First-principles data

[PBE+U] ErFe3B4O12 (space group R32): unit cell volume (hexagonal axes) = 610.8 Å³, number of atoms in the cell = 60
[HISS] cubic Ag6SbAsO8 (space group P23): cell volume = 242.0 Å³, number of atoms in the cell = 16, volume per atom = 15.12 Å³
[DFT-PBEsol] pyrite-type PtP2: volume of the unit cell (12 atoms) = 184.5 Å³, volume per atom = 15.38 Å³
[r²SCAN+rVV10] tetragonal Ba5Bi2O2 (space group P4/mmm): unit cell volume = 304.8 Å³, number of formula units Z = 1